Calculations on monoclinic Cu6Sn5(100) on top of rhombohedral Ni3S2(01-12) with r2SCAN+rVV10 yield a work of separation of 1.79 J/m², a shortest distance across of 2.31 Å and a contact potential of -0.57 eV.
With r²SCAN, we obtain for BaSrRhO4 (space group I4mm, no. 107) a hydrostatic bulk modulus of 128 GPa.